Simulation summary

Within HSE06 (on a learned potential's structures, which DFT didn't relax again where its forces were small, with any size correction from that potential's own relaxations, and in HSE06's lattice), perovskite MnVO3 in Pnma is found to have a HSE06 diffusion barrier for interstitial hydrogen along the most favourable path of 0.475 eV.